Calculated properties

Calculations on LaNiBi2(100) surface (P4/nmm) (spin-paired calculation) with r2SCAN yield a surface energy of 0.8 J/m². With PBE, we obtain for ordered CoGe0.5Si0.5(001) surface (P21) (film 13.7 angstroms in thickness) a surface energy of 1.8 J/m². With r2SCAN, we obtain for UOs2Si2(001) surface (I4/mmm) a surface energy of 1.9 J/m². With PBE, we obtain for Ti2C(11-20) surface (R-3m) (film 7.7 angstroms in thickness) a surface energy of 2.9 J/m². Calculations on orthorhombic LiInSe2(010) surface (film 4.3 angstroms in thickness) with r2SCAN+rVV10 yield a surface energy of 0.5 J/m². With r2SCAN, we obtain for Mg3Cu2Sb3(010) surface (Imm2) (alt. termination) a surface energy of 0.8 J/m². Calculations on the (010) surface of CoAuSe4 (P21/c) (9.0 Å film) with r2SCAN (remark: doubtful: it includes the strain energy of another functional's geometry) yield a surface energy of 0.4 J/m². Calculations on ThCu2Sn2(103) surface (I4/mmm) with r2SCAN+rVV10 yield a surface energy of 0.8 J/m².